Calculated properties

TiAlAs [Fdd2] / optB88-vdW / unit cell volume 386.0 Å³ / number of atoms in the cell 24
ordered Hf0.5Ti0.5Ge0.5Si1.5 [C2] / r²SCAN / unit cell volume (12 atoms) 185.6 Å³ / volume per atom 15.47 Å³
Pb2VO2(SeO3)2Cl [P21] / r2SCAN+rVV10 / cell volume V (Z = 2) 431.8 Å³ / volume per atom 15.42 Å³
BaSeO4 [F-43m] / GGA-PBE / cell volume V 459.7 Å³ / number of atoms in the cell 24